First-principles data

HSE gives Ni2SiO4 in Fd-3m (remark: in its own antiferromagnetic order) a total magnetization of 0.00 μB per formula unit.
r²SCAN predicts that MnP in Pnma (remark: other calculations of this phase find no net moment) has a total magnetization of 1.53 μB per formula unit.
r²SCAN+rVV10 predicts that alpha-B2O3 in P3121 has a total magnetization of 0.00 μB per formula unit.
r²SCAN+U gives ZrCuLa2O6 in #11 a total magnetization of 0.00 μB per formula unit.